DFT results

| Compound | Symmetry | Case | Functional | Remark | Result | experiment |
|---|---|---|---|---|---|---|
| Sc3GeS2 | Immm, orthorhombic | - | DFT-r2SCAN | - | mass density 3.99 g/cm³; energy relative to competing phases -11 meV/atom; cohesive energy Ec 5.41 eV/atom; electronic density of states at the Fermi level N(EF) 0.29 per eV per atom | - |
| Ni6BP2 | P-62m | - | DFT-r2SCAN | - | mass density 7.86 g/cm³; energy relative to competing phases -27 meV/atom; cohesive energy Ec 5.00 eV/atom; electronic density of states at the Fermi level N(EF) 0.22 per eV per atom | - |
| Mo4VCo5 | P4/mmm | - | DFT-PBEsol | - | mass density 9.883 g/cm³; ⟨dNN⟩ 2.569 Å; a-axis length 2.607 Å; unit-cell parameter c 18.04 Å; ⟨d⟩ from the Mo site to its 12 NNs 2.600 Å | - |
| Ca3YF9 | Pm-3m | - | r2SCAN+rVV10 | - | mass density 3.84 g/cm³; energy relative to competing phases 89 meV/atom; cohesive energy Ec 5.74 eV/atom | - |
| a-Sn0.53Ga0.38Zn0.09O1.72 | - | - | r2SCAN+rVV10 | a learned potential made the glass | ρ 6.17 g/cm³ | - |
| Mo2RhCo | Pmmm, orthorhombic | - | DFT-r2SCAN | - | mass density 10.77 g/cm³; ⟨dNN⟩ 2.616 Å; a-axis length 2.685 Å; b-axis length 3.791 Å; unit-cell parameter c 5.355 Å; ⟨d⟩ from the Co site to its 12 NNs 2.663 Å | - |
| Sb2SeS2 | Pnma, orthorhombic | - | r2SCAN+rVV10 | - | mass density 4.57 g/cm³ | - |
| La4ZnTe3 | Cmmm, orthorhombic | - | r2SCAN+rVV10 | - | mass density 6.31 g/cm³; energy relative to competing phases 28 meV/atom; cohesive energy Ec 4.70 eV/atom; electronic density of states at the Fermi level N(EF) 0.49 per eV per atom | - |
| MgMn4S4Te | I-4m2, tetragonal | - | DFT-r2SCAN | - | mass density 3.434 g/cm³; ⟨dNN⟩ 2.479 Å; a-axis length 4.110 Å; unit-cell parameter c 28.62 Å; ⟨d⟩ from the Mn site to its 4 NNs 2.520 Å | - |
| a-Hf0.76Y0.16Al0.08Ox | - | - | r2SCAN+rVV10 | a learned potential made the glass | ρ 8.463 g/cm³; E 140.111 GPa; average coordination number of the cations 6.314; mean nearest-neighbour bond distance 2.125 Å; formation energy per atom -3.721 eV/atom | - |
| CaMgFeTe3 | Pmc2_1, orthorhombic | - | DFT-r2SCAN | - | mass density 4.43 g/cm³; energy relative to competing phases 123 meV/atom; cohesive energy Ec 3.46 eV/atom | - |
| MgGa2N2 | R-3m | - | DFT-r2SCAN | - | mass density 5.48 g/cm³; energy relative to competing phases -1 meV/atom; cohesive energy Ec 4.05 eV/atom | - |
| amorphous Fe55Co34B11 | - | - | DFT-r2SCAN | a learned potential made the glass | ρ 7.87 g/cm³ | - |
| a-Si0.59Zn0.22Al0.19O1.69 | - | - | r2SCAN+rVV10 | a learned potential made the glass | ρ 2.865 g/cm³; E 73.513 GPa; average coordination number of the cations 4.040; mean nearest-neighbour bond distance 1.734 Å; formation energy per atom -2.762 eV/atom | - |
| ordered Hg0.75Cd0.25Te | P-43m, cubic | - | DFT-r2SCAN | - | mass density 7.168 g/cm³; ⟨dNN⟩ 2.843 Å; a-axis length 6.571 Å; ⟨d⟩ from the Hg site to its 4 NNs 2.847 Å | - |
| Co0.69P0.2Mo0.06B0.05 amorphous alloy | - | - | DFT-r2SCAN | a learned potential made the glass | ρ 8.10 g/cm³ | - |
| NaAgC2 | P4_2/mmc, tetragonal | - | DFT-PBEsol | - | mass density 3.028 g/cm³; ⟨dNN⟩ 1.887 Å; a-axis length 5.166 Å; unit-cell parameter c 6.367 Å; ⟨d⟩ from the Na site to its 8 NNs 3.097 Å | - |
| Zn3Hf4N4 | P3m1 | no spin | DFT-r2SCAN | - | mass density 10.78 g/cm³; cohesive energy Ec 5.58 eV/atom; electronic density of states at the Fermi level N(EF) 0.21 per eV per atom | - |
| Zr8CuB15 | P-6m2, hexagonal | no spin | DFT-r2SCAN | - | mass density 6.20 g/cm³; cohesive energy Ec 6.87 eV/atom; electronic density of states at the Fermi level N(EF) 0.194 per eV per atom | - |
| Mg8Fe2O11 | P-1, triclinic | - | DFT-r2SCAN | - | mass density 3.93 g/cm³; energy relative to competing phases 54 meV/atom; cohesive energy Ec 5.21 eV/atom | - |
| Ca4CoHf6Ti5O27F | P1, triclinic | - | r2SCAN+rVV10 | - | mass density 6.45 g/cm³; energy relative to competing phases 50 meV/atom; cohesive energy Ec 7.05 eV/atom | - |
| NiPt2Sb3 | P63/mmc | - | DFT-r2SCAN | - | mass density 11.48 g/cm³; energy relative to competing phases 44 meV/atom; cohesive energy Ec 4.32 eV/atom; electronic density of states at the Fermi level N(EF) 0.49 per eV per atom | - |
| Fe2BiO | I4_1/amd, tetragonal | - | DFT-r2SCAN | - | mass density 7.88 g/cm³; energy relative to competing phases 403 meV/atom; cohesive energy Ec 3.93 eV/atom; electronic density of states at the Fermi level N(EF) 0.45 per eV per atom | - |
| TiCu3Al2 | P6_3/mmc, hexagonal | - | DFT-r2SCAN | - | mass density 6.00 g/cm³; energy relative to competing phases 43 meV/atom; cohesive energy Ec 4.20 eV/atom; electronic density of states at the Fermi level N(EF) 0.50 per eV per atom | - |
| SbNOF6 | R3, rhombohedral | - | r2SCAN+rVV10 | - | mass density 3.74 g/cm³; energy relative to competing phases -46 meV/atom; cohesive energy Ec 3.66 eV/atom | - |
| AlMo4Te4Se4 | F-43m | - | DFT-r2SCAN | - | mass density 6.60 g/cm³ | - |
| VAs | I41md | - | DFT-r2SCAN | - | mass density 6.977 g/cm³; ⟨dNN⟩ 2.483 Å; a-axis length 3.291 Å; unit-cell parameter c 11.06 Å; ⟨d⟩ from the As site to its 6 NNs 2.493 Å | VAs (Pnma): density = 6.28 g/cm³ |
| CdO (cadmium oxide) | Fm-3m, cubic | +2.25% uniaxial strain along [001] | DFT-r2SCAN | - | mass density 8.021 g/cm³; ⟨dNN⟩ 2.346 Å; shortest bond length from Cd to its first coordination sphere 2.346 Å; longest Cd–neighbour distance in the first coordination sphere 2.415 Å; average transverse strain -0.684 % | unstrained CdO (Fm-3m): density = 8.15 g/cm³ (293 K, crystalline) |
| ordered PbSe0.75S0.25 | P4/mmm, tetragonal | - | r2SCAN+rVV10 | - | mass density 8.06 g/cm³; energy relative to competing phases 7 meV/atom; cohesive energy Ec 3.61 eV/atom | - |
| a-Zr-N-W (40 at.% N and 10 at.% W, balance Zr) | - | - | DFT-r2SCAN | a learned potential made the glass; some cells are partly ordered | ρ 7.65 g/cm³ | - |
| KCu2FeV2O9 | Cmcm, orthorhombic | - | r2SCAN+U | - | mass density 3.44 g/cm³; energy relative to competing phases 29 meV/atom | - |
| a-S0.39Se0.34As0.27 | - | - | r2SCAN+rVV10 | a learned potential made the glass | ρ 3.524 g/cm³; E 13.353 GPa; average coordination number Z 2.277; mean nearest-neighbour bond distance 2.307 Å; formation energy per atom 0.002 eV/atom | - |